formula; symmetry; system; method; remark; result
AlGdZn; P63/mmc; -; DFT (r2SCAN); -; N(EF) 0.44 per eV per atom
CrGaSe8V3; R3m; temp. 600 K; DFT (r2SCAN); -; "median free path of the heat carriers 42 nm; median phonon group velocity (heat-carrying modes) 2.5 km/s; thermal-conductivity-weighted median phonon lifetime 15 ps"
AlRh4SnZn2; P4/mmm; -; DFT (r2SCAN); -; "average net Bader charge per Rh atom -0.94 e; average net Bader charge per Zn atom 0.50 e; average net Bader charge per Al atom 1.97 e; average net Bader charge per Sn atom 0.80 e"
CuS/β-Ga2O3 (100) contact; -; -; r2SCAN with HSE06 band edges; this method failed its lab check; "Ec − EF at the interface 1.07 eV; EF − Ev at the interface 3.12 eV"
Ge12Ni19; C2; (110) face, NiGe2 termination above Ni6Ge2; DFT (r2SCAN); -; workfunction 4.91 eV
P3121 BiPO4(10-10) on I-42d CuAlS2(101); -; -; r2SCAN+rVV10; -; shortest nearest-neighbor distance across the interface 1.75 angstrom
Cu3Ti2; I4/mmm; (001) face, Cu termination above Ti; DFT (r2SCAN); -; magnetic moment within the atomic spheres of the uppermost Ti atoms 0.85 μB
Br2PtS; P21/m; -; HISS; -; calculated direct gap Eg,dir 2.609 eV